Cs3NdSb2O6 (space group P-3m1) was studied in r²SCAN, where its electron mass (in the ab plane) equals 1.1 m_e and its electron mass (along c) equals 10 m_e.